Computed values

Crystal, Method, Unrelaxed interfacial cleavage energy [J m-2], Sheet-to-surface distance [Å], Contact work function [eV], Change in vacuum level upon adsorption of the 2D material [eV]
PbI₂ monolayer supported on Au(111), r2SCAN+rVV10, 0.395, 3.08, 5.188, -0.789
PbI₂ monolayer supported on NiAl(110), r2SCAN+rVV10, 0.237, 3.704, 4.880, -0.289